LiPSr in Cmcm, orthorhombic was studied in PET-OMAD-S (machine-learned potential), where its cell volume V (12 atoms) equals 258.2 Å³.